DFT results

r2SCAN+rVV10 run on PtRh3Ba8 in R-3m finished: exfoliation energy = 27.3 meV/Å², exfoliation energy = 161 meV per atom, monolayer density of states at the Fermi level = 0.55 per eV per atom, monolayer WF = 2.26 eV, out-of-plane distance between a layer's outermost nuclei = 3.22 Å
r2SCAN+rVV10 run on MnCu2Te3 in P21/m finished: exfoliation energy = 22.3 meV/Å², exfoliation energy without dispersion correction = 6.16 meV/Å²
r2SCAN+rVV10 run on La2MgRu in Cmcm finished: exfoliation energy = 103.9 meV/Å², exfoliation energy = 382 meV per atom, monolayer density of states at the Fermi level = 0.63 per eV per atom, monolayer WF = 3.59 eV, out-of-plane distance between a layer's outermost nuclei = 7.69 Å
r2SCAN+rVV10 run on CrNb2Se6 in P-1 finished: exfoliation energy = 20.5 meV/Å², exfoliation energy = 73 meV per atom, interlayer binding energy for an energetically more favourable stacking = 22.1 meV/Å², monolayer density of states at the Fermi level = 0.18 per eV per atom, monolayer WF = 5.27 eV